Simulation summary

In experiments on LiF (Fm-3m), the formation enthalpy is -616 kJ/mol (298 K). When LiF is calculated with HSEsol, the energy of formation is -3.09 eV/atom.

We ran r²SCAN on Sn-119 Mossbauer data on AgSn2 in No. 139 and found that its isomer shift against CaSnO3 or SnO2 (Sn) is 2.83 mm/s, its quadrupole splitting (Sn) is -0.14 mm/s, its field gradient Vzz (Sn) is 1.66 ×10²¹ V/m² and its field gradient's asymmetry (Sn) is 0.00.